First-principles data

[r2SCAN meta-GGA] Li2GeVO5 (P4/nmm): crystallographic density D_x = 3.78 g/cm^3, energy above the lowest-energy combination of other phases = 6 meV atom⁻¹, E_coh = 5.19 eV per atom
[r²SCAN+rVV10] CrTaF7 (Imma): crystallographic density D_x = 4.30 g/cm^3, energy above the lowest-energy combination of other phases = 40 meV atom⁻¹, E_coh = 5.25 eV per atom
[r2SCAN meta-GGA] α-quartz BeF2 (P3121, No. 152): crystallographic density D_x = 2.416 g/cm^3, minimum nearest-neighbour distance for Be = 1.546 Å; vs experimental value: BeF2 (amorphous, glass): density = 1.99 g/cm³
[r2SCAN meta-GGA] Os2NiTa (Pnma, No. 62): crystallographic density D_x = 18.38 g/cm^3, E_coh = 7.45 eV per atom, electronic DOS g(E_F) = 0.63 per eV per atom
[r2SCAN meta-GGA] Au3Cd (I4/mmm): crystallographic density D_x = 16.19 g/cm^3, energy above the lowest-energy combination of other phases = -9 meV atom⁻¹, E_coh = 2.99 eV per atom, electronic DOS g(E_F) = 0.24 per eV per atom
[r²SCAN+rVV10] CdLi2Cl4 (Cm, No. 8): crystallographic density D_x = 2.93 g/cm^3, E_coh = 3.20 eV per atom
[DFT (PBE)] MnGd2LiO6 (P21/c, No. 14): crystallographic density D_x = 7.05 g/cm^3, energy above the lowest-energy combination of other phases = 53 meV atom⁻¹, E_coh = 5.74 eV per atom, electronic DOS g(E_F) = 0.49 per eV per atom
[r2SCAN meta-GGA] Na3Ca2Ti3O8 (R-3m): crystallographic density D_x = 3.77 g/cm^3, energy above the lowest-energy combination of other phases = 45 meV atom⁻¹, E_coh = 5.55 eV per atom
[r²SCAN+rVV10] InTlO2 (R-3m, No. 166): crystallographic density D_x = 9.57 g/cm^3, energy above the lowest-energy combination of other phases = 53 meV atom⁻¹, E_coh = 4.07 eV per atom
[r2SCAN meta-GGA] GaZr2AsTe2 (P-4m2): crystallographic density D_x = 6.80 g/cm^3, energy above the lowest-energy combination of other phases = 39 meV atom⁻¹, E_coh = 4.57 eV per atom, electronic DOS g(E_F) = 0.15 per eV per atom
[r2SCAN meta-GGA] BiTlSe2 (R-3m, No. 166): crystallographic density D_x = 7.86 g/cm^3, energy above the lowest-energy combination of other phases = -49 meV atom⁻¹, E_coh = 2.86 eV per atom
[r2SCAN meta-GGA] NaBiF4 (R-3m): crystallographic density D_x = 5.72 g/cm^3, E_coh = 3.84 eV per atom
[r²SCAN+rVV10] MnCd3S4 (P3m1, No. 156): crystallographic density D_x = 4.48 g/cm^3, energy above the lowest-energy combination of other phases = 13 meV atom⁻¹, E_coh = 3.32 eV per atom
[rev-vdW-DF2] Te2Br (C2/m, No. 12): crystallographic density D_x = 5.38 g/cm^3; vs experimental value: Te2Br (Pnma): density = 5.8 g/cm³ (single crystal, X-ray density, X-ray diffraction)
[r²SCAN+rVV10] Bi2IrCoZr2 (I-42d, No. 122): crystallographic density D_x = 11.30 g/cm^3, energy above the lowest-energy combination of other phases = 16 meV atom⁻¹, E_coh = 5.53 eV per atom
[r2SCAN meta-GGA] AlGaIn2P4 (Pc, No. 7): crystallographic density D_x = 4.08 g/cm^3, energy above the lowest-energy combination of other phases = 11 meV atom⁻¹, E_coh = 3.59 eV per atom
[r2SCAN meta-GGA] Nb6TlS8 (P-6, No. 174): crystallographic density D_x = 6.11 g/cm^3, energy above the lowest-energy combination of other phases = -5 meV atom⁻¹, E_coh = 5.53 eV per atom, electronic DOS g(E_F) = 0.20 per eV per atom
[r2SCAN meta-GGA] Y2Zr2TcH6 (I4/mmm): crystallographic density D_x = 5.85 g/cm^3, energy above the lowest-energy combination of other phases = 36 meV atom⁻¹, E_coh = 4.27 eV per atom, electronic DOS g(E_F) = 0.21 per eV per atom
[r2SCAN meta-GGA] Be2Li11N5 (R3m, No. 160): crystallographic density D_x = 1.67 g/cm^3, energy above the lowest-energy combination of other phases = 13 meV atom⁻¹, E_coh = 3.34 eV per atom
[r2SCAN meta-GGA] Mo2Rb3O6F3 (Cm, No. 8): crystallographic density D_x = 4.29 g/cm^3, E_coh = 4.88 eV per atom
[r²SCAN+rVV10] infinite-layer CuSrO2: crystallographic density D_x = 5.85 g/cm^3, energy above the lowest-energy combination of other phases = -5 meV atom⁻¹, E_coh = 4.93 eV per atom; vs experimental value: CuSrO2 (Cmcm): density = 5.32 g/cm³ (single crystal, X-ray density)
[r2SCAN meta-GGA] In2NiBa (Cmcm, No. 63): crystallographic density D_x = 6.82 g/cm^3, energy above the lowest-energy combination of other phases = 93 meV atom⁻¹, E_coh = 3.27 eV per atom, electronic DOS g(E_F) = 0.53 per eV per atom
[DFT (PBE)] AlPd2Sr2 (Fdd2, No. 43): crystallographic density D_x = 5.49 g/cm^3, energy above the lowest-energy combination of other phases = -14 meV atom⁻¹, E_coh = 3.49 eV per atom, electronic DOS g(E_F) = 0.57 per eV per atom
[r2SCAN meta-GGA] RhRuFeGe (F-43m, No. 216): crystallographic density D_x = 10.31 g/cm^3, E_coh = 5.39 eV per atom, electronic DOS g(E_F) = 0.494 per eV per atom